Calculated properties

ScCo2B6 in Immm was studied in r²SCAN, where its interband ε2 (3 eV) equals 13 and its interband ε2 (5 eV) equals 10.

Rb3Au7 in Cmmm was studied in r²SCAN, where its interband ε2 (3 eV) equals 8.1 and its interband ε2 (5 eV) equals 4.1.

Rh6WZr in P4/mmm was studied in r²SCAN, where its interband ε2 (0.5 eV) equals 21, its interband ε2 (0.75 eV) equals 40, its interband ε2 (1 eV) equals 47, its interband ε2 (1.25 eV) equals 40, its interband ε2 (1.5 eV) equals 45 and its interband ε2 (2 eV) equals 45.

Mn5V4Si in P4/mmm was studied in r²SCAN, where its interband ε2 (3 eV) equals 22 and its interband ε2 (5 eV) equals 10.

Bi2Sn5Y3 in Cmmm was studied in r²SCAN+rVV10, where its interband ε2 (3 eV) equals 13 and its interband ε2 (5 eV) equals 6.6.

Zn2TiSc in P4/mmm was studied in r²SCAN, where its interband ε2 (3 eV) equals 11 and its interband ε2 (5 eV) equals 6.2.

Within r²SCAN, Ga2Pd3Y in P6/mmm is found to have an interband ε2 (3 eV) of 9.5 and an interband ε2 (5 eV) of 5.7.

Zn7Pt3Pd in Cmcm was studied in r²SCAN, where its interband ε2 (0.5 eV) equals 103, its interband ε2 (0.75 eV) equals 66, its interband ε2 (1 eV) equals 38, its interband ε2 (1.25 eV) equals 25, its interband ε2 (1.5 eV) equals 16 and its interband ε2 (2 eV) equals 12.